DFT results

PdIrZr<sub>4</sub> (space group P4/mcc) was studied in r²SCAN, where its real part of the dielectric constant at a wavelength of 633 nm equals -5.8 and its imaginary part of the dielectric function at 633 nm equals 24.

Within r²SCAN, Sn<sub>3</sub>AlCa<sub>4</sub> (space group Pmm2) is found to have a real part of the dielectric constant at a wavelength of 633 nm of 9.1 and an imaginary part of the dielectric function at 633 nm of 13.

Within r²SCAN, LaSc2MgPt2 (space group P-3m1) is found to have a real part of the dielectric constant at a wavelength of 633 nm of -2.2 and an imaginary part of the dielectric function at 633 nm of 17.

In<sub>2</sub>CuMg (space group Cmcm) was studied in r²SCAN, where its real part of the dielectric constant at a wavelength of 633 nm equals -16 and its imaginary part of the dielectric function at 633 nm equals 32.

ZrRuGa5 (space group P4/mmm) was studied in r²SCAN, where its real part of the dielectric constant at a wavelength of 633 nm equals 0.70 and its imaginary part of the dielectric function at 633 nm equals 18.

Within r²SCAN, VMn5Ga2 (space group I4/mmm) is found to have a real part of the dielectric constant at a wavelength of 633 nm of -0.55 and an imaginary part of the dielectric function at 633 nm of 22.

Ir<sub>2</sub>CoFeTa<sub>2</sub>Mg<sub>2</sub> (space group P-4m2) was studied in r²SCAN, where its real part of the dielectric constant at a wavelength of 633 nm equals 12 and its imaginary part of the dielectric function at 633 nm equals 18.

Within r2SCAN+rVV10, AgTe<sub>3</sub> (space group I4/mmm) is found to have a real part of the dielectric constant at a wavelength of 633 nm of -10 and an imaginary part of the dielectric function at 633 nm of 25.